{"formula": "CsOsTaO6", "sg": "Imma, #74", "xc": "r²SCAN", "Fermi-level density of states [per eV per atom]": 0.49}
{"formula": "Tb6FeBi2", "sg": "P-62m", "case": "(10-10) surface, ending in Tb over Bi and Tb", "xc": "r²SCAN+rVV10", "specific surface energy [J m⁻²]": 1.03}
{"formula": "B4N2PSb", "sg": "Cm", "case": "-2% biaxial strain in the (100) plane", "xc": "GFN1-xTB (tight binding)", "atomic volume [Å^3/atom]": 10.5}
{"formula": "SrPuRuO6", "sg": "P-31c, #163", "xc": "r²SCAN", "formation energy per atom [eV/atom]": -2.37}
{"formula": "Sc2Hf3Fe2", "sg": "C2/m, #12", "xc": "r²SCAN", "maximum ρλ over the transport axes [×10⁻¹⁶ Ω m²]": 51.5}
{"formula": "La8RhGa2", "sg": "C2/m, #12", "xc": "r²SCAN", "G-modulus [GPa]": 11.9, "elastic modulus [GPa]": 32.2, "Poisson ratio": 0.35, "crystal density [g/cm³]": 6.77, "inverse volume compressibility [GPa]": 33.4, "elastic anisotropy (universal index)": 2.5}
{"formula": "TeO3", "sg": "R-3c, #167", "xc": "r²SCAN", "effective mass of holes in the a–b plane [m_0]": 4.0, "hole eff. mass (c direction) [m_0]": 2.7}
{"formula": "Sr6Pd5O15", "sg": "C2, #5", "case": "point defect H_i", "xc": "DD-RSH-CAM", "(+1/0) donor level above the valence band [eV]": 2.07, "(+1/0) donor level below the conduction band [eV]": 1.66, "(0/−1) acceptor level above the valence band [eV]": 2.57, "(0/−1) acceptor level below the conduction band [eV]": 1.17}